Simulation summary

We ran MACE-MPA-0+D3(BJ) (machine-learned potential) on rhombohedral NiBrI (R3m) and found that its cell volume (hexagonal axes, 9 atoms) is 232.1 Å³ and its volume per atom is 25.79 Å³.
We ran r2SCAN meta-GGA on hexagonal Sc2Zn3In3 (P-6m2) and found that its cell volume (Z = 1) is 156.0 Å³.
When monoclinic MoWPt4NiSi5 (Pm) is calculated with SevenNet-l3i5 (machine-learned potential), the volume of the unit cell is 178.2 Å³ and the number of formula units Z is 1.
When Bi2STe2 (R3m) is calculated with PBE+D3(BJ), the volume of the conventional unit cell (hexagonal axes) is 456.7 Å³, the number of formula units Z is 3 and the volume per atom is 30.44 Å³.
When Nb8Sb (R-3) is calculated with DFT (PBE), the volume of the conventional unit cell (hexagonal axes) is 498.1 Å³ and the number of formula units Z is 3.
When orthorhombic Sn2Hg6Se6TeS (Imm2) is calculated with r2SCAN meta-GGA, the conventional cell volume is 789.3 Å³ and the number of formula units Z is 2.
When tetragonal Ba2IrO4 (I4/mmm) is calculated with PET-MAD-S 1.6 (machine-learned potential), the volume of the conventional unit cell (Z = 2) is 214.5 Å³ and the volume per atom is 15.32 Å³.
We ran SG4 on monoclinic W3Si2Ge4 (C2) and found that its cell volume V (18 atoms) is 258.4 Å³ and its volume per atom is 14.36 Å³.
When cubic Mg3Lu (Fm-3m) is calculated with SevenNet-0 (machine-learned potential), the unit cell volume (16 atoms) is 384.0 Å³.
We ran rVV10 on ZrHfSe4 (C2/m) and found that its cell volume is 310.7 Å³ and its number of formula units Z is 2.
When monoclinic BeAg2SiTe2Se2 (C2) is calculated with DFT (PBEsol), the unit cell volume is 390.4 Å³ and the number of formula units Z is 2.
We ran DFT-LDA on Nb3Mo3Co7 (R3m) and found that its unit cell volume (hexagonal axes) is 484.2 Å³, its number of formula units Z is 3 and its volume per atom is 12.41 Å³.
We ran DFT (PBEsol) on rhombohedral InAl4P5 (R3m) and found that its cell volume V (hexagonal axes) is 641.7 Å³ and its number of formula units Z is 3.
We ran DFT (PBEsol) on orthorhombic WMoAuAl5 (Pmm2) and found that its volume of the conventional unit cell is 120.0 Å³, its number of atoms in the cell is 8 and its volume per atom is 15.00 Å³.
We ran PET-OMat-S (machine-learned potential) on orthorhombic ZnCd3S2Se2 (Fmm2) and found that its conventional cell volume (32 atoms) is 842.0 Å³ and its volume per atom is 26.31 Å³.
When tetragonal CrNi6P (P4/mmm) is calculated with r2SCAN meta-GGA, the unit-cell volume (Z = 1) is 86.30 Å³.
We ran DFT (PBEsol) on rutile-type zirconia (P42/mnm) and found that its unit cell volume is 76.40 Å³ and its number of formula units Z is 2.
When orthorhombic La2Ti4Co3Ir (Amm2) is calculated with DFT (PBEsol), the cell volume (20 atoms) is 354.2 Å³.
We ran r2SCAN meta-GGA on tetragonal MnIrAl2 (P4/mmm) and found that its cell volume (4 atoms) is 54.32 Å³.
We ran DFT (PBEsol) on monoclinic TiVGeSi3 (C2) and found that its unit cell volume is 162.3 Å³, its number of formula units Z is 2 and its volume per atom is 13.53 Å³.
When monoclinic ZrGeSi4N8 (Pm) is calculated with DFT (PBE), the conventional cell volume is 168.3 Å³, the number of atoms in the cell is 14 and the volume per atom is 12.02 Å³.
When NbN (Fm-3m) is calculated with r2SCAN meta-GGA, the unit cell volume is 85.54 Å³ and the number of atoms in the cell is 8.
When SrMnAl6 (P4/mmm) is calculated with MACE-MPA-0 (machine-learned potential), the conventional cell volume is 159.6 Å³ and the number of atoms in the cell is 8.
We ran r2SCAN meta-GGA on monoclinic Hf3Fe2Pd2As4 (Pm) and found that its unit cell volume is 189.9 Å³ and its number of atoms in the cell is 11.
We ran r2SCAN meta-GGA on orthorhombic SrPdIn2 (Cmcm) and found that its volume of the conventional unit cell (16 atoms) is 395.5 Å³.
We ran rev-vdW-DF2 on rhombohedral sodium hexachloropalladate(IV) (Na2PdCl6) (R-3) and found that its unit cell volume (hexagonal axes, 27 atoms) is 629.4 Å³.
When rhombohedral Ta2IrCo3 (R-3m) is calculated with r2SCAN+rVV10 (remark: doubtful: the cells may be in different spin or electronic states, so their differences needn't come from the stated change), the unit cell volume (hexagonal axes, 18 atoms) is 243.8 Å³ and the volume per atom is 13.54 Å³.
We ran DFT-LDA on InAlO3 (R32) and found that its unit cell volume (hexagonal axes, Z = 6) is 310.0 Å³.
When tetragonal MnGe2 (I4/mcm) is calculated with r2SCAN meta-GGA, the cell volume V (Z = 4) is 182.4 Å³ and the volume per atom is 15.20 Å³.
When Na6(PO4)2·H2O (C2/c) is calculated with r2SCAN meta-GGA, the volume of the conventional unit cell (76 atoms) is 845.1 Å³.
When monoclinic KLi(N3)2 (C2/m) is calculated with r2SCAN meta-GGA, the volume of the unit cell is 235.2 Å³ and the number of formula units Z is 2.
When tetragonal Ag2CdPbTe4 (I-42m) is calculated with r2SCAN meta-GGA, the volume of the conventional unit cell (Z = 2) is 557.1 Å³.